DFT results

| Formula | Symmetry | System | Functional | r2SCAN electron-phonon resistivity at 300 K in the lowest-resistivity direction, including any SOC correction [micro-ohm cm] | Maximum-to-minimum directional resistivity ratio from r2SCAN with any spin-orbit coupling correction | Phonon-limited resistivity at 77 K from the Ziman formula (r2SCAN, including any spin-orbit correction) [micro-ohm cm] | Temperature coefficient of the phonon-limited resistivity at 300 K (r2SCAN, with any spin-orbit correction) [% per K] | Drude relaxation time at 300 K (r2SCAN, with any spin-orbit correction) [fs] | Drude plasma frequency from r2SCAN, SOC-corrected where applicable [eV] |
|---|---|---|---|---|---|---|---|---|---|
| orthorhombic ScTiB4 (scandium titanium boride) | #51 | spin-orbit: if heavy | DFT (r2SCAN) | 7.85 | 1.38 | 0.25 | 0.548 | 24.4 | 4.61 |